DFT results

Within GGA-PBE, tetragonal strontium acetylide is found to have an energy of formation of 0.0 eV per atom. In experiments on it, the formation enthalpy is -18 kcal/mol, or -0.26 eV/atom (298 K).
Within r2SCAN+U, potassium trifluoromanganate (KMnF3) (space group Imma, #74) is found to have a Neel temperature of 81 K, a mean field temperature of 113 K, a Curie Weiss temperature of -122 K, a magnon bandwidth of 12 meV and a fastest magnon speed of 4.3 km/s. Measurements on KMnF3 (Pm-3m) find a Curie-Weiss temperature of -158 K. Measurements on KMnF3 (distorted cubic perovskite) find a Néel temperature of 88.3 K.
An In-on-Cu antisite defect in Cu2InAlTe4 (space group I-4, #82) (2c position, (x, y, z) = (0, 0.5, 0.25), growth chemical potentials minimizing the defect's E_form) was studied in r2SCAN+rVV10 with HSE06 band edges (remark: further charges may be stable), where its formation energy with Fermi level at valence band top (charge +2) equals -0.06 eV, its formation energy with Fermi level at valence band top (charge 0) equals 1.66 eV, its formation energy with Fermi level at valence band top (charge -1) equals 3.51 eV and its formation energy with Fermi level at valence band top (charge -2) equals 4.75 eV.
Within r2SCAN+SOC, Pb substituting for Ag in Ti2Ag (space group I4/mmm) (1 in 9) is found to have a substitution energy of 0.1 eV.